[DFT (r2SCAN)] BeF2 (P61): volume of the conventional unit cell = 234.5 Å³, number of atoms in the cell = 18, volume per atom = 13.03 Å³
[DFT (r2SCAN)] Ni1 Pt1 Rh1 (No. 107): cell volume V (6 atoms) = 80.58 Å³
[DFT (r2SCAN)] Ba1 Ca1 O1 Sb2 Sr2 (No. 107): cell volume V (14 atoms) = 439.8 Å³, volume per atom = 31.42 Å³
[DFT (r2SCAN)] pyrite-type PdN₂: unit cell volume (Z = 4) = 126.1 Å³
[DFT (PBEsol)] Mn2Pd5Co (P3m1): volume of the unit cell (Z = 1) = 111.4 Å³
[DFT (r2SCAN)] Li2 Pb1 Sn2 (No. 107): unit cell volume = 227.5 Å³, number of atoms in the cell = 10
[DFT (r2SCAN)] Ge2 O3 Se1 (No. 4): unit cell volume (Z = 2) = 218.5 Å³
[DFT (r2SCAN)] P1 Rh1 Sb1 (No. 14): volume of the unit cell = 222.0 Å³, number of formula units Z = 4, volume per atom = 18.50 Å³
[r2SCAN+rVV10] Ca1 F4 Hg1 (No. 123): unit cell volume = 82.08 Å³, number of atoms in the cell = 6, volume per atom = 13.68 Å³
[DFT (r2SCAN)] zincblende HgS: unit cell volume = 209.3 Å³, number of atoms in the cell = 8
[DFT (r2SCAN)] Co4 Ga1 Ru1 (No. 12): volume of the conventional unit cell = 144.7 Å³, number of atoms in the cell = 12, volume per atom = 12.06 Å³
[SevenNet-0 (machine-learned potential)] Sc4AlInN6 (C2/m): unit-cell volume = 269.3 Å³, number of atoms in the cell = 24
[PET-MAD-S 1.6 (machine-learned potential)] In1 Nb3 (No. 223): cell volume V = 150.5 Å³, number of formula units Z = 2, volume per atom = 18.82 Å³
[PET-MAD-S 1.6 (machine-learned potential)] Ga3PAs2 (Imm2): cell volume V = 263.1 Å³, number of atoms in the cell = 12
[DFT (PBEsol)] Al1 Bi1 Hf1 Pt2 Zr1 (No. 82): unit cell volume = 501.2 Å³, number of formula units Z = 4
[SevenNet-l3i5 (machine-learned potential)] B1-MoN (No. 225): cell volume = 82.73 Å³, number of atoms in the cell = 8
[DFT (PBEsol)] Al6 Pt5 (No. 71): volume of the conventional unit cell (Z = 2) = 329.9 Å³
[DFT (r2SCAN)] AgAlSiO4 (R3c): volume of the conventional unit cell (hexagonal axes) = 2286 Å³, number of atoms in the cell = 126, volume per atom = 18.14 Å³
[CHGNet 0.3.0 (machine-learned potential)] C54 TiSi₂: volume of the conventional unit cell (Z = 8) = 339.9 Å³, volume per atom = 14.16 Å³
[DFT (PBE)] B3 Y1 (No. 55): unit cell volume (16 atoms) = 184.3 Å³
[r2SCAN+D3] B6 Si1 (No. 221) (remark: D3 may have made this false): cell volume = 69.65 Å³, number of formula units Z = 1
[DFT (PBE)] Ge1 O4 Ti1 (No. 109): cell volume = 246.3 Å³, number of formula units Z = 4
[DFT (r2SCAN)] Al1 C2 Nb2 Zr1 (No. 63): unit cell volume = 1021 Å³, number of formula units Z = 12
[DFT (PBE)] Hf3Mo2WN6 (P3): cell volume = 139.7 Å³, number of formula units Z = 1, volume per atom = 11.64 Å³
[DFT (PBEsol)] C1 Si15 (No. 38): conventional cell volume (Z = 2) = 596.5 Å³
[DFT (r2SCAN)] Ga1 O40 Ru1 Sn4 Ti14 (No. 2): unit cell volume = 646.8 Å³, number of formula units Z = 1, volume per atom = 10.78 Å³
[hybrid DFT (HSE06)] InCu (P63/mmc): unit cell volume = 76.89 Å³, number of atoms in the cell = 4, volume per atom = 19.22 Å³
[SOGGA] Ca3 Hf2 N6 Zr1 (No. 12): unit-cell volume = 306.1 Å³, number of formula units Z = 2
[r2SCAN+rVV10] Br2 Ca1 (No. 12): cell volume V (Z = 6) = 606.8 Å³
[r2SCAN+rVV10] Ge3 N4 Sr8 (No. 9): volume of the conventional unit cell (60 atoms) = 1514 Å³
[DFT (r2SCAN)] Bi2 Cl1 Lu1 O4 (No. 123): unit-cell volume (8 atoms) = 131.3 Å³
[hybrid DFT (HSE06)] Zr2SiGeO8 (I-4m2): unit-cell volume = 271.4 Å³, number of formula units Z = 2